Formula  Space group  Case  Functional  Remark  Defect formation energy [eV]
Ti2ZrN  Cmmm  neutral nitrogen monovacancy (V_N), N-rich regime  r2SCAN meta-GGA  -  4.66
Ba3Sc4O9  R-3m  neutral Sc vacancy, site 6c at 0 0 0.16, Sc-rich  r2SCAN meta-GGA  -  12.52
Sn2Ag3Ni3  Pmm2  neutral antisite nickel on the tin sublattice (Ni_Sn) (site 2 of 2), 32-atom supercell, referenced to the pure elements  DFT (PBEsol)  -  1.09
InHg2AgSe4  I-42m  neutral interstitial hydrogen (H_i), 32-atom supercell, referenced to the pure elements  PET-OMat-S (machine-learned potential)  -  0.60
Cd6S5Se  R3  neutral sulfur monovacancy (V_S) (site 3 of 3), 24-atom supercell, referenced to the pure elements  r²SCAN+D3(BJ)-ATM  -  3.27
HfMnO3  R3c  neutral oxygen monovacancy (V_O), O-rich regime  r²SCAN+U  -  6.65
Rh2NiS4  Fd-3m  neutral nickel monovacancy (V_Ni), Ni-rich regime  r2SCAN meta-GGA  -  1.66
Mn2Fe3PtNi2  Pm  neutral Ni-on-Mn antisite (next to 6 Fe, 3 Mn, 1 Ni and 2 Pt), 32-atom cell, from the pure elements  r²SCAN+rVV10  doubtful: it includes the strain energy of another functional's geometry  -0.09
PdTa3  Pm-3n  neutral antisite palladium on the tantalum sublattice (Pd_Ta), Pd-rich environment, 32 atoms per supercell  r2SCAN meta-GGA  -  -0.24
In5Ti2Zr  I4/mmm  neutral titanium monovacancy (V_Ti), 32-atom supercell, referenced to the pure elements  DFT (PBEsol)  -  1.14
Ti2MnFeRh2Al2  P-4m2  neutral Rh vacancy (site 1 of 2), 32-atom cell, from the pure elements  SevenNet-0 (machine-learned potential)  -  2.37
YNa2CsBr6  R3  neutral antisite bromine on the sodium sublattice (Br_Na) (site 2 of 2), 30-atom supercell, referenced to the pure elements  DFT (PBEsol)  -  3.24